With r2SCAN, we obtain for gallium tantalate (GaTaO4) (space group Immm) a heat of formation of -2.62 eV per atom.
Calculations on In3ScY2Se6 (space group C2/m) with r2SCAN yield a hole conductivity effective mass (directional harmonic mean) of 0.224 m_0, a highest zone-center phonon frequency of the computed cell of 226.8 cm^-1 and a mixing enthalpy with respect to R-3m ScInSe2 and R-3m YInSe2 of 5.338 meV/atom.
Calculations on GaIn2P3 (space group P3m1) with HSE06 yield a theoretical direct gap Eg,dir of 1.394 eV.
Calculations on a vacancy on the Se sublattice (V_{Se}) in SnBeAg2Se4 (space group I-4) (in the growth regime where the defect forms most readily) with r2SCAN+rVV10 with HSE06 band edges (remark: further charges may be stable) yield an E_form (EF at midgap) of 1.48 eV.
Calculations on Ag2Mg(CO3)2 (space group C2/m) with HSE06 yield a theoretical electronic band gap of 3.03 eV.
Calculations on Sn2La4Sb (space group I-42d) with r2SCAN yield a number of 5p electrons per tin atom in filled states of 3.0, a normalized first moment of the occupied Sn 5p projected density of states about EF of -1.58 eV, a number of 5s electrons per antimony atom in filled states of 1.5, a normalized first moment of the occupied Sb 5s projected density of states about EF of -9.31 eV, a number of 5p electrons per antimony atom in filled states of 3.7 and a normalized first moment of the occupied Sb 5p projected density of states about EF of -2.59 eV.
Calculations on Rh2Ni2GeSi (space group Pmc2_1) with r2SCAN yield a DOS at the Fermi level of 0.65 per eV per atom.
Calculations on praseodymium zirconate (Pr2Zr2O7) (space group Fd-3m) with r2SCAN yield a frequency of the highest polar LO mode of 662 cm^-1.